First-principles data

SrGaTcO5 (space group C2/c) by r²SCAN -> energy above the hull (EAH) 50 meV atom⁻¹, cohesive energy 5.35 eV per atom, D_calc 5.29 g/cc